Computed values

formula; symmetry; method; remark; M_tot [μB per formula unit]
BaMoSe₃; P6₃/mmc; DFT (LDA); another spin order may be lower; 1.31